r2SCAN+rVV10 gives monoclinic La2SiO5 (100) covered by trigonal SiO2 (01-11), lattice match 3 a smallest cross-interface atomic separation of 1.62 Å.
hybrid DFT (HSE06) predicts that a Zr self-interstitial in O8Sr6Zr [Fm-3m] (remark: further charges may be stable) has a (4+/3+) charge transition level above the VBM of 3.46 eV and a (4+/3+) charge transition level below the CBM of 1.84 eV.
r2SCAN+rVV10 gives zinc-blende MgSe [F-43m] a calculated direct band gap of 3.31 eV. As measured, it has a band gap of 4.05 eV (zinc blende, 300 K).
hybrid DFT (HSE06) predicts that Cl4IK [I4/mcm] has a calculated direct band gap of 3.43 eV, a calculated band gap with SOC of 3.31 eV and a calculated spin-orbit-corrected direct band-gap energy of 3.31 eV.